Calculated properties

## YB2(10-11) [P6/mmm] on a LaYO3(100) [Pnma] substrate
r2SCAN+rVV10 results
remark: this method failed a lab check: work of separation
work of interfacial separation: 1.59 J/m2

## anglesite (PbSO4)
r2SCAN shifted to the HSE06 gap + spin-orbit coupling results
long-wavelength limit of the optical refractive index n∞: 1.90
ε∞: 3.60
optical constant n at 589 nm: 1.93
Δn (long-wavelength limit): 0.028
birefringence at 589 nm: 0.030
Abbe no.: 38
measured: refractive index 1.88 (anglesite, at 589 nm, birefringent), size of the birefringence 0.017 (anglesite, at 589 nm, gamma minus alpha)